compound  functional  energy change from the start [eV]
Si: the Si(001) surface with 3 N and 2 H added, structure 448b29  Ours   (PBEsol)  -2.56
MgO: MgO with 2 B, 1 C and 2 O added, and 2 Mg removed, structure 4a9028  Ours   (PBEsol)  -9.81